Calculated properties

Formula & Symmetry & System & Method & Remark & Result \\
\hline
KNaS$_2$O$_5$ & P2$_1$/m, monoclinic & - & r2SCAN & - & elastic Debye temperature 180.6 K \\
La$_2$Pt$_3$AlSn$_4$ & P-4m2, tetragonal & - & r2SCAN & - & reflectance (450 nm) 50 %; reflectance (550 nm) 50 %; reflectance (633 nm) 49 %; reflectance (650 nm) 49 % \\
Ti$_3$Sn$_2$O$_{10}$ & Cmm2, orthorhombic & hole-type charge carriers & r2SCAN + SOC & - & Seebeck coefficient at 600 K (doping 1e+18 per cm³) 656 μV/K; Seebeck coefficient at 600 K (doping 1e+19 per cm³) 458 μV/K; Seebeck coefficient at 600 K (doping 1e+20 per cm³) 264 μV/K; Seebeck coefficient at 600 K (doping 1e+21 per cm³) 96 μV/K \\
Ca$_2$RuB$_{10}$ & Pbam, orthorhombic & - & r2SCAN & - & states at the Fermi level per eV per atom of its element (Ca 3d) 0.11; states at the Fermi level per eV per atom of its element (Ru 4d) 0.64; states at the Fermi level per eV per atom of its element (B 2p) 0.18 \\
K$_3$FeOs$_2$O$_9$ & P-3m1, trigonal & - & r2SCAN+U & - & states at the Fermi level per eV per atom of its element (Fe 3d) 0.075; states at the Fermi level per eV per atom of its element (Os 5d) 1.11; states at the Fermi level per eV per atom of its element (O 2p) 0.28 \\
MnCo$_4$Tl$_2$In & Pmmm, orthorhombic & - & PBEsol & - & lowest optical phonon at the zone centre (negative if imaginary) 53.76 cm⁻¹ \\
CaTi$_2$O$_5$ & Pbam, orthorhombic & - & r2SCAN & without LO-TO splitting & top optical phonon 848 cm-1 \\
HfMn & Fd-3m, cubic & neutral Hf vacancy (V$_{\mathrm{Hf}}$), μ_Hf at the Hf-rich limit & r2SCAN & - & unrelaxed formation energy 3.56 eV; change of net moment 0.7 μB \\